Computed values

r2SCAN+rVV10 run on InSbSe (Cm) finished: centroid of the occupied Sb 5p PDOS (E_VBM = 0) = -2.61 eV, n(Se 4p) per atom summed over filled states = 4.5, centroid of the occupied Se 4p PDOS (E_VBM = 0) = -2.49 eV